## ThCuRbSe3 (space group Cmcm, #63)
DFT-r2SCAN results
unit cell volume: 703.7 Å³
number of formula units Z: 4

## Sn3C3Pb2 (space group R3m, #160)
DFT-HSE06 results
unit cell volume (hexagonal axes): 525.2 Å³
number of formula units Z: 3

## MgSiO3 post-perovskite (space group Cmcm, #63)
DFT-PBEsol results
unit cell volume (20 atoms): 163.5 Å³

## rhombohedral BaTiO3 (space group R3m)
DFT-PBEsol results
unit cell volume (hexagonal axes, Z = 3): 190.3 Å³

## vacancy-ordered double perovskite Cs2HfBr6 (space group Fm-3m)
DFT-PBEsol results
unit cell volume (36 atoms): 1255 Å³

## Ir2SbAsS2 (space group P2_1, #4)
DFT-HSE06 results
unit cell volume (Z = 2): 207.0 Å³

## Rb3CeSm3Se8 (space group R-3m)
r2SCAN+rVV10 results
unit cell volume (hexagonal axes, 45 atoms): 1495 Å³

## HfTl3S2 (space group R3m, #160)
r2SCAN+rVV10 results
unit cell volume (hexagonal axes, Z = 3): 462.8 Å³

## InK4Br2Cl3 (space group C2/m, #12)
PET-OMAD-S (machine-learned potential) results
unit cell volume: 646.4 Å³
number of formula units Z: 2

## Pb (space group Fm-3m, #225)
HSE06+D3 results
unit cell volume (4 atoms): 114.8 Å³

## GaB2As2Sb (space group Imm2, #44)
PET-MAD-S 1.6 (machine-learned potential) results
unit cell volume (12 atoms): 211.6 Å³

## AlIn6As6Sb (space group R3m, #160)
DFT-r2SCAN results
unit cell volume (hexagonal axes, Z = 3): 1201 Å³

## ZnMgSSe (space group R3m, #160)
DFT-r2SCAN results
unit cell volume (hexagonal axes): 272.5 Å³
number of atoms in the cell: 12
volume per atom: 22.71 Å³

## ordered NiGa0.5Al0.5 (space group P4/mmm, #123)
PET-OMat-S (machine-learned potential) results
unit cell volume: 48.66 Å³
number of atoms in the cell: 4

## Nb2Se3 (space group P2_1/m, #11)
DFT-r2SCAN results
unit cell volume (Z = 2): 206.0 Å³
volume per atom: 20.60 Å³

## InLiO2 (space group P3m1, #156)
DFT-PBEsol results
unit cell volume (4 atoms): 47.16 Å³
volume per atom: 11.79 Å³

## Ag4SO5 (space group I4/m)
DFT-PBEsol results
unit cell volume: 231.6 Å³
number of formula units Z: 2

## CdSrAsCl (space group Pmm2, #25)
PBE+D3(BJ) results
unit cell volume (Z = 1): 104.8 Å³

## Ag4Br2I3Cl3 (space group Cm, #8)
rVV10 results
unit cell volume: 699.9 Å³
number of atoms in the cell: 24

## SnFeBa2O6 (space group P4/mmm, #123)
DFT-r2SCAN results
unit cell volume: 132.0 Å³
number of formula units Z: 1

## L12 Ni3Ge (space group Pm-3m, #221)
DFT-r2SCAN results
unit cell volume: 44.15 Å³
number of atoms in the cell: 4

## SnCuO2 (space group P4mm, #99)
rev-vdW-DF2 results
unit cell volume (Z = 1): 62.11 Å³

## LaYSi2O7 (space group C2, #5)
DFT-PBEsol results
unit cell volume: 300.1 Å³
number of formula units Z: 2

## NbCo4Al3 (space group I4/mmm)
MACE-MPA-0 (machine-learned potential) results
unit cell volume (16 atoms): 198.0 Å³

## ordered Si0.5Sn0.5 (space group R-3m, #166)
GFN1-xTB (tight binding) results
unit cell volume (hexagonal axes, 12 atoms): 317.5 Å³
volume per atom: 26.46 Å³

## ZnLaSi (space group F222, #22)
DFT-r2SCAN results
unit cell volume: 536.8 Å³
number of formula units Z: 8
volume per atom: 22.37 Å³

## Cs5CuSb2 (space group R-3m)
DFT-PBEsol results
unit cell volume (hexagonal axes, 24 atoms): 1016 Å³

## Co4Ge (space group I4/m, #87)
DFT-HSE06 results
unit cell volume (10 atoms): 120.2 Å³

## RuMnLiO6 (space group C2, #5)
DFT-r2SCAN results
unit cell volume: 207.9 Å³
number of atoms in the cell: 18

## CoIrRuTa (space group Pmmm, #47)
DFT (LDA) results
unit cell volume: 53.23 Å³
number of formula units Z: 1

## SrGeP2O8 (space group C2/m)
CAM-B3LYP results
unit cell volume: 296.6 Å³
number of atoms in the cell: 24

## Ni2PdF6 (space group P-31m)
r2SCAN+U results
unit cell volume: 107.5 Å³
number of atoms in the cell: 9